Computed values

monoclinic Sc₄Se₅S (C2/m) by HSE06 with spin–orbit coupling → undoped Seebeck coefficient at room temperature in the density-of-states scattering model 104 μV K⁻¹, undoped Seebeck coefficient at 600 K in the density-of-states scattering model -132 μV K⁻¹, undoped Seebeck coefficient at 900 K in the density-of-states scattering model -185 μV K⁻¹
BaAgInSe3 (P21/m) by HSE06 with spin–orbit coupling → undoped Seebeck coefficient at 900 K in the density-of-states scattering model -724 μV K⁻¹
irarsite (IrAsS) (P2₁3) by r2SCAN with spin–orbit coupling → undoped Seebeck coefficient at 900 K in the density-of-states scattering model -636 μV K⁻¹
trigonal tellurium (P3₁21) by r2SCAN with spin–orbit coupling (remark: The undoped crystal's own electrons and holes change the coefficient by 10 μV/K or more up to 10¹⁸ per cm³ at 300 K, up to 10¹⁹ at 600 K and up to 10²⁰ at 900 K, and the second set's often at heavier doping and lower temperature too. Those values hang on the gap, and on giving electrons and holes the same relaxation time. r2SCAN usually makes a gap too narrow. HSE06 gives these bands a gap of 0.37 eV) → undoped Seebeck coefficient at room temperature in the density-of-states scattering model -165 μV K⁻¹, undoped Seebeck coefficient at 600 K in the density-of-states scattering model -97 μV K⁻¹, undoped Seebeck coefficient at 900 K in the density-of-states scattering model -40 μV K⁻¹
MgGa2Te4 (I-4) by r2SCAN with spin–orbit coupling → undoped Seebeck coefficient at 900 K in the density-of-states scattering model -312 μV K⁻¹
monoclinic W₂SeS₃ (Pm) by HSE06 with spin–orbit coupling → undoped Seebeck coefficient at 900 K in the density-of-states scattering model 392 μV K⁻¹
tetragonal CdIn₂SnAs₄ (I4̄2m) by r2SCAN with spin–orbit coupling (remark: The undoped crystal's own electrons and holes change the coefficient by 10 μV/K or more up to 10¹⁹ per cm³ at 300 K, up to 10¹⁹ at 600 K and up to 10²⁰ at 900 K, and the second set's often at heavier doping and lower temperature too. Those values, of which some even have their sign reversed, hang on the gap, and on giving electrons and holes the same relaxation time. r2SCAN usually makes a gap too narrow. HSE06 gives these bands a gap of 0.30 eV) → undoped Seebeck coefficient at room temperature in the density-of-states scattering model -35 μV K⁻¹, undoped Seebeck coefficient at 600 K in the density-of-states scattering model -12 μV K⁻¹, undoped Seebeck coefficient at 900 K in the density-of-states scattering model -11 μV K⁻¹
orthorhombic AgPtAsS₂ (Cmc2₁) by r2SCAN with spin–orbit coupling (remark: The undoped crystal's own electrons and holes change the coefficient by 10 μV/K or more up to 10¹⁸ per cm³ at 300 K, up to 10¹⁹ at 600 K and up to 10²⁰ at 900 K, and the second set's often at heavier doping and lower temperature too. Those values, of which some even have their sign reversed, hang on the gap, and on giving electrons and holes the same relaxation time. r2SCAN usually makes a gap too narrow. HSE06 gives these bands a gap of 0.69 eV) → undoped Seebeck coefficient at room temperature in the density-of-states scattering model -131 μV K⁻¹, undoped Seebeck coefficient at 600 K in the density-of-states scattering model -23 μV K⁻¹
orthorhombic Ba₃CrO₆ (Cmc2₁) by HSE06 with spin–orbit coupling (remark: The electrons are so heavy that they may hop rather than move in bands, which the calculation assumes) → undoped Seebeck coefficient at 900 K in the density-of-states scattering model 1070 μV K⁻¹
low-temperature covellite (cupric sulfide) by HSE06 with spin–orbit coupling → undoped Seebeck coefficient at room temperature in the density-of-states scattering model -1 μV K⁻¹, undoped Seebeck coefficient at 600 K in the density-of-states scattering model -2 μV K⁻¹, undoped Seebeck coefficient at 900 K in the density-of-states scattering model -1 μV K⁻¹
monoclinic BaAgAuGeSe₄ (C2) by HSE06 with spin–orbit coupling → undoped Seebeck coefficient at 600 K in the density-of-states scattering model 215 μV K⁻¹, undoped Seebeck coefficient at 900 K in the density-of-states scattering model 182 μV K⁻¹
tetragonal HgZnTe₂ (I4̄2d) by r2SCAN with spin–orbit coupling (remark: The undoped crystal's own electrons and holes change the coefficient by 10 μV/K or more up to 10¹⁸ per cm³ at 600 K and up to 10¹⁹ at 900 K, and the second set's often at heavier doping and lower temperature too. Those values, of which some even have their sign reversed, hang on the gap, and on giving electrons and holes the same relaxation time. r2SCAN usually makes a gap too narrow. HSE06 gives these bands a gap of 0.79 eV) → undoped Seebeck coefficient at room temperature in the density-of-states scattering model -590 μV K⁻¹, undoped Seebeck coefficient at 600 K in the density-of-states scattering model -281 μV K⁻¹, undoped Seebeck coefficient at 900 K in the density-of-states scattering model -185 μV K⁻¹